DFT results

With r2SCAN+rVV10, we obtain for Ag3 Au1 Ga4 Te8 (P-4) a cell volume V (Z = 1) of 479.7 Å³.